With PBEsol, we obtain for magnesium germanium diphosphide in P-4m2, #115 (uniaxial strain ε = -1% along [100]) (remark: without LO-TO splitting) a highest Γ-point phonon frequency of 389 cm-1.

With r²SCAN+rVV10, we obtain for NiTeF2 in P2/c, #13 a N(E_F) including spin-orbit coupling of 0.16 per eV per atom.

With DD-RSH-CAM, we obtain for a vacant Ba site in TiBa2OF6 in Cc, #9 (position 4a, x/a = 0, y/b = 0.12, z/c = 0) a (-2/-1) CTL above the VBM of 3.82 eV and a (-2/-1) CTL below the CBM of 4.94 eV.

With r2SCAN, we obtain for AgPt2Y3 in Cmmm, #65 (remark: metallic, and in good metals electrons carry most of the heat) a K/G of 2.92, a speed of sound (longitudinal) of 3.94 km/s, a S-wave velocity V_S of 1.91 km/s, a mean acoustic wave velocity of 2.15 km/s, a T_D of 229 K and an amorphous limit of the lattice thermal conductivity of 0.55 W/m·K.

With r²SCAN shifted to the HSE06 gap, we obtain for Au2K2Rb2O in Immm, #71 a computed offset of the absorption onset above the band gap of 0.27 eV, a direct optical absorption onset E_onset at 10 μm⁻¹ of 2.48 eV, an α at 589 nm (direct transitions only) of 5.5 per μm and a η_max of an ideal 0.5 μm thick solar cell (direct transitions only) of 20.1 %.

Calculations on LaNaSeTe in R-3m with PBEsol yield an electron effective mass m* of 1.60 m0.

Calculations on Hf2Pd2LiAg in Amm2 with PBEsol yield a wavenumber of the lowest-lying optical phonon at the Brillouin zone centre (negative if imaginary) of 17.64 cm-1.

With r²SCAN+rVV10, we obtain for Ga2La5Te2 in Cmce, #64 an elastic constant C44 of 26.0 GPa, an elastic constant C55 of 24.9 GPa and an elastic constant C66 of 11.1 GPa.

Calculations on KY2CuS4 in Cmcm with r2SCAN yield a net magnetization of 0.00 μB/atom.

With r2SCAN, we obtain for Ir2Ni2Y2P3 in I-4m2, #119 a formation energy from the elements of -1.13 eV/atom.

With r²SCAN with HSE06 band edges, we obtain for O vacancy in Ba2ZnMoO6 in Fm-3m (in the growth that favours it most) (remark: further charges may be stable) an E_form (E_F at midgap) of -1.30 eV.

With r²SCAN+U, we obtain for Ti4Cr3LaO12 in Im-3, #204 a saturation magnetic polarisation J_s of 0.71 T and a spin polarisation at the Fermi level of 100 %.

Calculations on a vacant O site in Nb13CuO33 in C2/m, #12 (lattice site 4i, frac. coords [0.2, 0, 0.53]) with DD-RSH-CAM (remark: further charges may be stable; By its imaginary polar vibration the perfect crystal would distort at 0 K, and these numbers are for the undistorted form) yield a (+1/+2) CTL above the VBM of 3.02 eV, a (+1/+2) CTL below the CBM of 0.00 eV, a (0/+1) CTL above the VBM of 3.02 eV and a (0/+1) CTL below the CBM of 0.00 eV.

Calculations on AuBaF4 in I4/mcm, #140 with r2SCAN yield a band gap pressure coefficient of 2.3 meV/GPa, a computed volume deformation potential of the band gap a_V of -0.13 eV, a computed derivative of the smallest direct gap with respect to ln V of -0.18 eV, a d ln M/d ln V of 0.06 and a bulk modulus of elasticity of 56.7 GPa.

With r²SCAN+rVV10, we obtain for monoclinic Ir4Si5(001) deposited on cubic Ge(111) a shortest distance across the interface of 2.36 Å and an interfacial dipole of -0.53 eV.

Calculations on TlEr in Pm-3m, #221 with r2SCAN yield a real part ε_1 of the complex permittivity for 633 nm light of -5.1 and an ε_2 at 633 nm of 26.